| formula | symmetry | case | theory | result |
|---|---|---|---|---|
| V2Sn | I4/mmm, tetragonal | ε_biax = +2% in the (100) plane | PBEsol+DMFT | electronic heat capacity coefficient 6.006 mJ/(mol K²) |
| Zr2Rh2Ge | C2/c, monoclinic | - | DFT-r2SCAN | E above hull 80 meV/atom; cohesion energy 6.10 eV/atom; density of states at the Fermi energy 0.58 per eV per atom; unrenormalized Sommerfeld coefficient γ0 6.90 mJ/(mol K²); volumetric mass density 8.82 g cm⁻³ |
| Sc2Pt2GaGe3 | Cm, monoclinic | - | DFT-r2SCAN | E above hull 90 meV/atom; cohesion energy 5.03 eV/atom; density of states at the Fermi energy 0.22 per eV per atom; unrenormalized Sommerfeld coefficient γ0 4.24 mJ/(mol K²); volumetric mass density 9.16 g cm⁻³; formation energy with SOC -0.785 eV/atom |
| YScRhNi | F-43m, cubic | - | PBEsol+DMFT | electronic heat capacity coefficient 6.292 mJ/(mol K²) |